BaCo3(P2O7)2 [P2_1/c, No. 14] by r2SCAN+U -> magnetization M 0.00 μ_B/atom
Cs5Ge2TeS6 [P-1] by r²SCAN -> theoretical density 3.59 g/cm^3, ΔE vs. competing phases 12 meV/atom, cohesive energy per atom 3.35 eV atom⁻¹
CuSn2 [I4/mcm] by r²SCAN -> theoretical band gap 0.00 eV
Eu4Os6O19 [I23, No. 197] by r²SCAN -> electronic DOS at the Fermi energy 0.69 per eV per atom